Computed values

crystal, symmetry, functional, remark, highest optical phonon frequency at Γ [cm^-1]
pyrite-type MgSe₂, -, r2SCAN, without LO-TO splitting, 273
Pb5Se4Te, I4/mmm, PET-MAD-S 1.6 (machine-learned potential), without LO-TO splitting, 138